{"compound": "monoclinic W2Sr3O9", "space_group": "C2/c", "method": "r²SCAN", "static dielectric constant": 46.8}
{"compound": "C2NS2Cl3", "space_group": "P-1", "method": "r2SCAN+D4", "magnetic moment [μB/atom]": 0.00}
{"compound": "trigonal In4MoS2", "space_group": "P3m1", "method": "r2SCAN+rVV10", "magnetic moment [μB/atom]": 0.00}
{"compound": "orthorhombic Pd2Nb", "space_group": "Immm", "method": "optB88-vdW", "density of states within about 0.2 eV of the Fermi level [states/eV per atom]": 0.630, "mean Fermi velocity [10⁵ m/s]": 5.421}
{"compound": "orthorhombic TaYB4", "space_group": "Cmmm", "method": "r²SCAN", "share of sunlight that a flat surface absorbs [%]": 52, "plasmonic quality −ε1/ε2 at 633 nm": 0.00, "reflectance at 633 nm [%]": 43, "transmittance of daylight through a film 10 nm thick [%]": 28}
{"compound": "LiBF4", "space_group": "P63", "method": "r2SCAN+rVV10", "remark": "without LO-TO splitting", "highest zone-center phonon [cm-1]": 1155}
{"compound": "monoclinic rubidium germanium bromide (RbGeBr3)", "space_group": "P21", "method": "r2SCAN+rVV10", "formation energy [eV/atom]": -1.18}
{"compound": "tetragonal tungsten oxytrichloride (WOCl3)", "space_group": "P42nm", "method": "r2SCAN+rVV10", "density [g/cm³]": 4.70, "energy above competing phases [meV/atom]": -14, "cohesive energy [eV/atom]": 4.52}